(10-4) Pd₇Se₂ surface (space group P2₁/c, No. 14) | the study of adsorption in HSE06+D4 (starting from r²SCAN's structures) | HSE06-D4 Ead of O: 2.15 eV